[r2SCAN with HSE06 band edges] spinel ZnGa2O4 (space group Fd-3m), Zn vacancy: transition level above valence band (-1/-2) = 1.95 eV, transition level below conduction band (-1/-2) = 2.45 eV
[r²SCAN] Pd2Ag2Bi (space group C2/m): states at the Fermi level = 0.35 per eV per atom
[r²SCAN] Na interstitial at the interface between the Si layer and the underlying Si0.75Ge0.25(001), 1.66·10¹⁴ at./cm² (remark: the alloy is an ordered stand-in): energy relative to the main interface site (as an interstitial, in the interior of Si0.75Ge0.25) = -0.01 eV, energy relative to the main interface site (as an interstitial, in the interface) = 0.00 eV, energy relative to the main interface site (as an interstitial, in the interior of Si) = 0.15 eV
[r²SCAN] intermetallic SrNiCuGa (space group R3m): density of states within about 0.2 eV of the Fermi level = 0.508 states/eV per atom, mean Fermi velocity = 5.766 10⁵ m/s, Drude plasma energy (mean over directions) = 5.566 eV, Drude plasma energy (in the basal plane) = 6.535 eV, Drude plasma energy (along c) = 2.744 eV, resistivity times mean free path, ρλ (mean over directions) = 11.42 10⁻¹⁶ Ω m²
[HSE06] silver platinum fluoride (Ag2PtF6) (space group R-3): electronic permittivity = 2.88, refractive index = 1.70, birefringence = 0.101, reflectance below the gap = 0.067, electronic polarisability = 11.2 Å³ per formula unit
[HSE06] K3Nd(PO4)2 (space group P2_1/m) (remark: 4f levels left out): computed least direct gap = 6.75 eV
[PBEsol] CdHg3S2Te2 (space group R3m): lowest optical phonon at the zone centre (negative if imaginary) = 18.28 cm⁻¹
[MACE-MPA-0 (machine-learned potential)] Co3PtAl4 (space group Im-3m): energy of formation = -0.67 eV/atom
[r2SCAN+D3(BJ)] NbNi2Te2Se (space group P2_1/m), 2D form, thickness of 2 layers: cleavage energy = 0.48 J/m2
[PBEsol] nickel arsenide (Ni2As) (space group Immm): volume = 12.6 Å³/atom
[r²SCAN] intermetallic Y2Ni2Al (011) (space group Immm), non-spin-polarized: work function = 2.90 eV
[r2SCAN+rVV10] AuSb2F12 (space group P-1): elastic constant (C24) = 2.6 GPa, elastic constant (C25) = -1.7 GPa, elastic constant (C26) = -3.7 GPa, elastic constant (C34) = 3.8 GPa, elastic constant (C35) = -1.7 GPa, elastic constant (C36) = -4.4 GPa
[r2SCAN+rVV10] La6Bi3SbAs2 (space group C2/m): shear modulus = 34.7 GPa, Young's modulus = 87.0 GPa, Poisson ratio = 0.25, density = 7.12 g/cm³, hydrostatic bulk modulus = 59.1 GPa, universal anisotropy index = 1.3
[revTPSS] sodium rhodium sulfide (NaRhS2) (space group P-3m1): hole mass (harmonic mean over directions) = 1.358 m_e
[r²SCAN] intermetallic LaGa4Al (space group Cmcm): elastic constant (C44) = 17.4 GPa, elastic constant (C55) = 36.7 GPa, elastic constant (C66) = 21.2 GPa
[r²SCAN] V4Si2C (space group Pbam): net moment = 0.00 μB/atom